- Sc2Y3S7 [Cm]: r2SCAN energy above hull 6 meV/atom, cohesive energy 5.76 eV/atom, states at Fermi level 0.13 per eV per atom, unenhanced Sommerfeld coefficient 3.6 mJ/(mol K²), density 3.78 g/cm³
- LaPtAg2 [Cmcm]: r2SCAN energy above hull 77 meV/atom, cohesive energy 4.40 eV/atom, states at Fermi level 0.37 per eV per atom, unenhanced Sommerfeld coefficient 3.52 mJ/(mol K²), density 10.5 g/cm³, formation energy with spin-orbit coupling -0.539 eV/atom
- ordered Zr0.5Ti0.5 [P-3m1], m/n superlattice, m = 2, n = 2: PBEsol+DMFT electronic heat capacity coefficient γ 2.530 mJ/(mol K²)
- TaPt2Cu [Pmmn]: r2SCAN energy above hull 0.0 meV/atom, cohesive energy 6.45 eV/atom, states at Fermi level 0.36 per eV per atom, unenhanced Sommerfeld coefficient 3.36 mJ/(mol K²), density 17.8 g/cm³, formation energy with spin-orbit coupling -0.634 eV/atom